| formula | symmetry | functional | energy above hull [meV/atom] | cohesive energy [eV/atom] | states at Fermi level [per eV per atom] | unenhanced Sommerfeld coefficient [mJ/(mol K²)] | density [g/cm³] | formation energy with spin-orbit coupling [eV/atom] |
|---|---|---|---|---|---|---|---|---|
| Zr6NiSn2 | P-62m | DFT (r2SCAN) | 0.0 | 5.52 | 0.82 | 17.37 | 7.23 | -0.485 |
| TaNbW | Cmcm | DFT (r2SCAN) | 22 | 7.50 | 0.95 | 6.72 | 14.71 | -0.043 |